We ran r2SCAN+rVV10 on chromite (FeCr2O4) (remark: in its own antiferromagnetic order) and found that its total magnetic moment is 0.00 μB/formula unit. We ran r2SCAN+rVV10 on NaGaTe2 [C2/c] and found that its magnetic moment is 0.00 μB/formula unit. When trigonal MgCd(OH)4 [P-3m1] is calculated with r2SCAN+rVV10, the total magnetic moment is 0.00 μB per formula unit. We ran r2SCAN+rVV10 on triclinic Ag3Cu3P2S8 [P1] and found that its total magnetic moment is 0.00 μB per formula unit. We ran PBE on tetragonal Tl2Pb2FeO6 [I4/mmm] (remark: another spin order may be lower) and found that its magnetic moment is 3.48 μB per formula unit. We ran PBE on tetragonal Ta3Os4SiB2 [P4/mbm] and found that its magnetic moment is 0.00 μB/formula unit. When Cr2HfVN4 [R3m] is calculated with r²SCAN (remark: doubtful; another spin order may be lower), the net moment is 3.57 μB/formula unit. We ran HSE06+D3 on tetragonal CeRu2Si2 [I4/mmm] (remark: in its own antiferromagnetic order) and found that its net magnetisation per formula unit is 0.00 Bohr magnetons.